Computed values

Compound	Space group	Functional	Result
ordered LaSe0.75S0.25	Cmmm	r2SCAN+rVV10	electrons per atom (filled shells, La 5d) 2.1; electrons per atom (filled shells, La 4f) 0.2; band centre from the Fermi level (filled shells, La 4f) -2.32 eV; electrons per atom (filled shells, Se 4p) 4.4; band centre from the Fermi level (filled shells, Se 4p) -4.40 eV; electrons per atom (filled shells, S 3p) 4.4
KBiHgF6	P-31c	r2SCAN	electrons per atom (filled shells, Hg 5d) 9.9; band centre from the valence band top (filled shells, Hg 5d) -4.07 eV; electrons per atom (filled shells, F 2p) 5.7; band centre from the valence band top (filled shells, F 2p) -2.54 eV
KBa2LaF8	I-4m2	r2SCAN	electrons per atom (filled shells, K 3p) 6.0; band centre from the valence band top (filled shells, K 3p) -8.93 eV; electrons per atom (filled shells, Ba 5p) 5.9; band centre from the valence band top (filled shells, Ba 5p) -8.08 eV; electrons per atom (filled shells, La 5d) 0.9; band centre from the valence band top (filled shells, La 5d) -1.46 eV
La4Au3Sn	Pmm2	r2SCAN	electrons per atom (filled shells, Sn 5s) 1.4; band centre from the Fermi level (filled shells, Sn 5s) -7.21 eV; electrons per atom (filled shells, Sn 5p) 3.0; band centre from the Fermi level (filled shells, Sn 5p) -1.77 eV
Cs2Ag2PbF6	C2/m	r2SCAN	electrons per atom (filled shells, Pb 6p) 0.7; band centre from the valence band top (filled shells, Pb 6p) -3.81 eV; electrons per atom (filled shells, F 2p) 5.7; band centre from the valence band top (filled shells, F 2p) -3.01 eV
FeTe2O5	Pna2_1	r2SCAN+U	electrons per atom (filled shells, Fe 3d) 6.1; band centre from the valence band top (filled shells, Fe 3d) -3.35 eV; electrons per atom (filled shells, Te 5s) 1.4; band centre from the valence band top (filled shells, Te 5s) -9.56 eV; electrons per atom (filled shells, Te 5p) 1.9; band centre from the valence band top (filled shells, Te 5p) -5.77 eV
TlGeSbO6	P-31c	r2SCAN	electrons per atom (filled shells, O 2p) 5.0; band centre from the valence band top (filled shells, O 2p) -2.23 eV
NdCoSb3	Pbcm	r2SCAN	electrons per atom (filled shells, Nd 5d) 2.3; band centre from the Fermi level (filled shells, Nd 5d) -2.68 eV; electrons per atom (filled shells, Co 3d) 8.0; band centre from the Fermi level (filled shells, Co 3d) -1.66 eV; electrons per atom (filled shells, Sb 5s) 1.6; band centre from the Fermi level (filled shells, Sb 5s) -9.57 eV
NaCl-type praseodymium nitride	-	r2SCAN	electrons per atom (filled shells, Pr 5d) 1.6; band centre from the valence band top (filled shells, Pr 5d) -1.67 eV; electrons per atom (filled shells, N 2p) 4.1; band centre from the valence band top (filled shells, N 2p) -1.44 eV
Sc9MgHf2	P4/mmm	r2SCAN	electrons per atom (filled shells, Sc 3d) 1.9; band centre from the Fermi level (filled shells, Sc 3d) -0.92 eV; electrons per atom (filled shells, Hf 5d) 3.3; band centre from the Fermi level (filled shells, Hf 5d) -0.94 eV
Y2MnPdC	P4/mmm	r2SCAN	electrons per atom (filled shells, Y 4d) 2.0; band centre from the Fermi level (filled shells, Y 4d) -2.21 eV; electrons per atom (filled shells, Mn 3d) 5.5; band centre from the Fermi level (filled shells, Mn 3d) -2.70 eV; electrons per atom (filled shells, Pd 4d) 9.3; band centre from the Fermi level (filled shells, Pd 4d) -2.90 eV
CsHg2TiI8	P-1	r2SCAN+U+rVV10	electrons per atom (filled shells, I 5p) 5.4; band centre from the valence band top (filled shells, I 5p) -1.71 eV